LaMgRu (space group No. 64) by r²SCAN => plasma frequency 2.02 eV, rms Fermi velocity 2.36 ×10⁵ m/s, resistivity times mean free path 30.7 ×10⁻¹⁶ Ω m², lowest plasma frequency 1.77 eV, highest plasma frequency 2.35 eV, resistivity times mean free path along best axis 22.7 ×10⁻¹⁶ Ω m²
Ge₂PdY₂ (space group No. 12) by r²SCAN => plasma frequency 2.65 eV, rms Fermi velocity 3.72 ×10⁵ m/s, resistivity times mean free path 28.9 ×10⁻¹⁶ Ω m², lowest plasma frequency 2.16 eV, highest plasma frequency 2.89 eV, resistivity times mean free path along best axis 24.0 ×10⁻¹⁶ Ω m²
GaInPt₆ (space group No. 123) by r²SCAN => plasma frequency 4.37 eV, rms Fermi velocity 3.87 ×10⁵ m/s, resistivity times mean free path 10.7 ×10⁻¹⁶ Ω m², lowest plasma frequency 4.20 eV, highest plasma frequency 4.45 eV, resistivity times mean free path along best axis 10.4 ×10⁻¹⁶ Ω m²
B₂FeTa₂ (space group No. 71) by r²SCAN => plasma frequency 4.38 eV, rms Fermi velocity 5.01 ×10⁵ m/s, resistivity times mean free path 13.2 ×10⁻¹⁶ Ω m², lowest plasma frequency 4.28 eV, highest plasma frequency 4.57 eV, resistivity times mean free path along best axis 12.1 ×10⁻¹⁶ Ω m²
Cu₃Ni₅Zn₃ (space group No. 1) by r²SCAN => plasma frequency 4.39 eV, rms Fermi velocity 3.92 ×10⁵ m/s, resistivity times mean free path 10.7 ×10⁻¹⁶ Ω m², lowest plasma frequency 3.94 eV, highest plasma frequency 4.72 eV, resistivity times mean free path along best axis 9.31 ×10⁻¹⁶ Ω m²
SrPtGa (space group P63/mmc) by r²SCAN => plasma frequency 5.42 eV, rms Fermi velocity 6.97 ×10⁵ m/s, resistivity times mean free path 12.9 ×10⁻¹⁶ Ω m², lowest plasma frequency 3.87 eV, highest plasma frequency 6.05 eV, resistivity times mean free path along best axis 10.9 ×10⁻¹⁶ Ω m²
Cl₁₂CsHg₂Np₃ (space group No. 12) by r2SCAN+U => plasma frequency 0.36 eV, rms Fermi velocity 1.57 ×10⁵ m/s, resistivity times mean free path 840 ×10⁻¹⁶ Ω m², lowest plasma frequency 0.03 eV, highest plasma frequency 0.58 eV, resistivity times mean free path along best axis 396 ×10⁻¹⁶ Ω m²
FSbSr (space group No. 11) by r2SCAN+rVV10 => plasma frequency 3.25 eV, rms Fermi velocity 8.78 ×10⁵ m/s, resistivity times mean free path 48.5 ×10⁻¹⁶ Ω m², lowest plasma frequency 0.53 eV, highest plasma frequency 4.69 eV, resistivity times mean free path along best axis 25.4 ×10⁻¹⁶ Ω m²
AlGa₃Zr₃ (space group No. 12) by r²SCAN => plasma frequency 2.37 eV, rms Fermi velocity 3.01 ×10⁵ m/s, resistivity times mean free path 28.5 ×10⁻¹⁶ Ω m², lowest plasma frequency 2.15 eV, highest plasma frequency 2.61 eV, resistivity times mean free path along best axis 26.1 ×10⁻¹⁶ Ω m²
BiCu₂Pd₅Sr₂ (space group No. 127) by r²SCAN => plasma frequency 2.65 eV, rms Fermi velocity 5.09 ×10⁵ m/s, resistivity times mean free path 37.6 ×10⁻¹⁶ Ω m², lowest plasma frequency 2.37 eV, highest plasma frequency 3.13 eV, resistivity times mean free path along best axis 29.2 ×10⁻¹⁶ Ω m²
In₄La₃Y₄ (space group No. 71) by r²SCAN => plasma frequency 1.67 eV, rms Fermi velocity 2.31 ×10⁵ m/s, resistivity times mean free path 43.3 ×10⁻¹⁶ Ω m², lowest plasma frequency 1.34 eV, highest plasma frequency 2.01 eV, resistivity times mean free path along best axis 30.9 ×10⁻¹⁶ Ω m²
Sc6Fe2Ag (space group Immm) by r²SCAN => plasma frequency 1.74 eV, rms Fermi velocity 1.51 ×10⁵ m/s, resistivity times mean free path 27.6 ×10⁻¹⁶ Ω m², lowest plasma frequency 1.62 eV, highest plasma frequency 1.94 eV, resistivity times mean free path along best axis 20.6 ×10⁻¹⁶ Ω m²
NbCrGaC (space group P-6m2) by r²SCAN => plasma frequency 2.95 eV, rms Fermi velocity 3.31 ×10⁵ m/s, resistivity times mean free path 22.7 ×10⁻¹⁶ Ω m², lowest plasma frequency 0.39 eV, highest plasma frequency 3.60 eV, resistivity times mean free path along best axis 15.3 ×10⁻¹⁶ Ω m²
F₁₂Hg₄Ra (space group No. 229) by r²SCAN => plasma frequency 2.66 eV, rms Fermi velocity 4.31 ×10⁵ m/s, resistivity times mean free path 30.3 ×10⁻¹⁶ Ω m²
GeS₃Sc₆Se₂ (space group No. 12) by r²SCAN => plasma frequency 3.87 eV, rms Fermi velocity 4.90 ×10⁵ m/s, resistivity times mean free path 17.2 ×10⁻¹⁶ Ω m², lowest plasma frequency 3.66 eV, highest plasma frequency 4.01 eV, resistivity times mean free path along best axis 16.3 ×10⁻¹⁶ Ω m²
GaGe₄Pt₃Y₂ (space group No. 115) by r²SCAN => plasma frequency 4.07 eV, rms Fermi velocity 7.11 ×10⁵ m/s, resistivity times mean free path 22.6 ×10⁻¹⁶ Ω m², lowest plasma frequency 2.02 eV, highest plasma frequency 4.78 eV, resistivity times mean free path along best axis 17.0 ×10⁻¹⁶ Ω m²
Gd2YNi3Al3 (space group Amm2) by r²SCAN => plasma frequency 2.56 eV, rms Fermi velocity 2.66 ×10⁵ m/s, resistivity times mean free path 22.1 ×10⁻¹⁶ Ω m², lowest plasma frequency 2.15 eV, highest plasma frequency 3.01 eV, resistivity times mean free path along best axis 17.6 ×10⁻¹⁶ Ω m²
As₅GeSc₆ (space group No. 12) by r²SCAN => plasma frequency 3.09 eV, rms Fermi velocity 5.88 ×10⁵ m/s, resistivity times mean free path 31.9 ×10⁻¹⁶ Ω m², lowest plasma frequency 3.04 eV, highest plasma frequency 3.17 eV, resistivity times mean free path along best axis 30.8 ×10⁻¹⁶ Ω m²
K₂PaScTe₄ (space group No. 10) by r2SCAN+rVV10 => plasma frequency 0.93 eV, rms Fermi velocity 1.96 ×10⁵ m/s, resistivity times mean free path 116 ×10⁻¹⁶ Ω m², lowest plasma frequency 0.14 eV, highest plasma frequency 1.37 eV, resistivity times mean free path along best axis 59.6 ×10⁻¹⁶ Ω m²
La₃RuSn₂ (space group No. 62) by r²SCAN => plasma frequency 1.69 eV, rms Fermi velocity 2.12 ×10⁵ m/s, resistivity times mean free path 39.9 ×10⁻¹⁶ Ω m², lowest plasma frequency 1.09 eV, highest plasma frequency 2.41 eV, resistivity times mean free path along best axis 20.6 ×10⁻¹⁶ Ω m²
Eu5Pb3 (space group I4/mcm) by r²SCAN => plasma frequency 1.24 eV, rms Fermi velocity 1.07 ×10⁵ m/s, resistivity times mean free path 51.1 ×10⁻¹⁶ Ω m², lowest plasma frequency 0.60 eV, highest plasma frequency 1.98 eV, resistivity times mean free path along best axis 25.0 ×10⁻¹⁶ Ω m²
Ba₃Pt₄Sn₄ (space group No. 71) by r²SCAN => plasma frequency 3.21 eV, rms Fermi velocity 4.72 ×10⁵ m/s, resistivity times mean free path 24.4 ×10⁻¹⁶ Ω m², lowest plasma frequency 1.81 eV, highest plasma frequency 4.00 eV, resistivity times mean free path along best axis 16.3 ×10⁻¹⁶ Ω m²
Se₂V (space group No. 12) by r2SCAN+rVV10 => plasma frequency 2.11 eV, rms Fermi velocity 2.81 ×10⁵ m/s, resistivity times mean free path 38.4 ×10⁻¹⁶ Ω m², lowest plasma frequency 0.77 eV, highest plasma frequency 2.65 eV, resistivity times mean free path along best axis 24.7 ×10⁻¹⁶ Ω m²
Pd₂SbSr (space group No. 166) by r²SCAN => plasma frequency 4.86 eV, rms Fermi velocity 6.96 ×10⁵ m/s, resistivity times mean free path 16.7 ×10⁻¹⁶ Ω m², lowest plasma frequency 1.37 eV, highest plasma frequency 5.87 eV, resistivity times mean free path along best axis 11.7 ×10⁻¹⁶ Ω m²